{"compound": "Li4AlGa3Se8", "space_group": "I-4m2", "method": "PET-MAD-S 1.6 (machine-learned potential)", "volume of the unit cell [Å³]": 737.9, "number of formula units Z": 2}
{"compound": "plumbous oxide", "space_group": "No. 31", "method": "r2SCAN+rVV10", "volume of the unit cell (4 atoms) [Å³]": 75.20}
{"compound": "Mg8Rh3Au", "space_group": "C2/m", "method": "DFT (PBEsol)", "volume of the unit cell [Å³]": 414.5, "number of formula units Z": 2}
{"compound": "caesium-I", "method": "DFT (PBE)", "volume of the unit cell [Å³]": 234.0, "number of atoms in the cell": 2}
{"compound": "CuAl5", "space_group": "P-3m1", "method": "DFT-LDA", "volume of the unit cell (12 atoms) [Å³]": 177.7}
{"compound": "hexagonal trisodium antimonide", "method": "DFT (r2SCAN)", "volume of the unit cell [Å³]": 232.2, "number of atoms in the cell": 8}
{"compound": "Mo3TeS8", "space_group": "No. 166", "method": "rVV10", "volume of the unit cell (hexagonal axes) [Å³]": 751.9, "number of formula units Z": 3}
{"compound": "BaY2F8", "space_group": "C2/m", "method": "r2SCAN+rVV10", "volume of the unit cell (22 atoms) [Å³]": 303.4}
{"compound": "In3AlN2P2", "space_group": "No. 6", "method": "DFT (r2SCAN)", "volume of the unit cell [Å³]": 165.9, "number of formula units Z": 1}
{"compound": "Ti9O11", "space_group": "P1", "method": "r2SCAN+U", "volume of the unit cell [Å³]": 219.2, "number of formula units Z": 1}
{"compound": "CaCu3Zn2", "space_group": "No. 65", "method": "PET-MAD-S 1.6 (machine-learned potential)", "volume of the unit cell [Å³]": 186.6, "number of atoms in the cell": 12}
{"compound": "zircon-type scandium orthovanadate", "method": "AM05", "volume of the unit cell [Å³]": 282.0, "number of atoms in the cell": 24}
{"compound": "antiperovskite Ca3PbO", "space_group": "No. 221", "method": "DFT (PBEsol)", "volume of the unit cell (5 atoms) [Å³]": 110.8}
{"compound": "Sr2MgH6", "space_group": "P-3m1", "method": "DFT (r2SCAN)", "volume of the unit cell (9 atoms) [Å³]": 108.5}
{"compound": "Hg4CdTeS4", "space_group": "I-4m2", "method": "r2SCAN+rVV10", "volume of the unit cell [Å³]": 543.2, "number of formula units Z": 2}
{"compound": "Tl3PuSb2Se6", "space_group": "No. 12", "method": "r2SCAN+rVV10", "volume of the unit cell [Å³]": 692.6, "number of formula units Z": 2}
{"compound": "Cs2Li2ThO4", "space_group": "C2/m", "method": "DFT (PBEsol)", "volume of the unit cell [Å³]": 306.2, "number of atoms in the cell": 18}
{"compound": "PbSnS2", "space_group": "No. 129", "method": "PET-OMAD-S (machine-learned potential)", "volume of the unit cell (8 atoms) [Å³]": 197.4, "volume per atom [Å³]": 24.67}
{"compound": "Y4Co2Cu3", "space_group": "No. 10", "method": "DFT (r2SCAN)", "volume of the unit cell [Å³]": 176.2, "number of formula units Z": 1}
{"compound": "La2YGa6", "space_group": "No. 166", "method": "DFT (PBEsol)", "volume of the unit cell (hexagonal axes, Z = 3) [Å³]": 598.0}
{"compound": "InPS4", "space_group": "No. 82", "method": "DFT (PBEsol)", "volume of the unit cell (12 atoms) [Å³]": 285.7}
{"compound": "Rb2SrPuO4", "space_group": "No. 10", "method": "r2SCAN+U", "volume of the unit cell [Å³]": 148.6, "number of atoms in the cell": 8, "volume per atom [Å³]": 18.58}
{"compound": "Cr6AlSi2B6", "space_group": "No. 65", "method": "DFT (r2SCAN)", "volume of the unit cell [Å³]": 267.6, "number of formula units Z": 2, "volume per atom [Å³]": 8.920}
{"compound": "ordered K1.5Na0.5S2O5", "space_group": "No. 6", "method": "MACE-MPA-0 (machine-learned potential)", "remark": "doubtful: it relaxed to a cell whose proportions differ from the given one's by over 8%", "volume of the unit cell [Å³]": 332.7, "number of atoms in the cell": 18}
{"compound": "Hf2MoPt", "space_group": "No. 225", "method": "PET-OMAD-S (machine-learned potential)", "volume of the unit cell (16 atoms) [Å³]": 279.8}
{"compound": "TlPuSn2I8", "space_group": "P2/m", "method": "r2SCAN+U", "volume of the unit cell (12 atoms) [Å³]": 541.9}
{"compound": "WMo", "space_group": "No. 11", "method": "DFT (PBEsol)", "volume of the unit cell [Å³]": 62.16, "number of formula units Z": 2}
{"compound": "Ba4C26F5", "space_group": "P-6", "method": "DFT (r2SCAN)", "volume of the unit cell [Å³]": 418.6, "number of atoms in the cell": 35}
{"compound": "SrCdO2", "space_group": "R-3m", "method": "PET-OMat-S (machine-learned potential)", "volume of the unit cell (hexagonal axes) [Å³]": 185.2, "number of formula units Z": 3}
{"compound": "Li2Zn3Ge3P4S4", "space_group": "No. 81", "method": "hybrid DFT (HSE06)", "volume of the unit cell [Å³]": 321.1, "number of atoms in the cell": 16}
{"compound": "BaAlGaTe4", "space_group": "P-42m", "method": "DFT-LDA", "volume of the unit cell [Å³]": 456.3, "number of atoms in the cell": 14, "volume per atom [Å³]": 32.59}
{"compound": "TiSSe", "space_group": "No. 156", "method": "rev-vdW-DF2", "volume of the unit cell (Z = 1) [Å³]": 61.51}